First-principles data

compound  symmetry  functional  average atomic basin volume of zirconium from Bader analysis [Å3]  average atomic basin volume of nickel from Bader analysis [Å3]  average atomic basin volume of silicon from Bader analysis [Å3]
Zr6Ni16Si7  Fm-3m  r2SCAN meta-GGA  13.8  12.5  12.4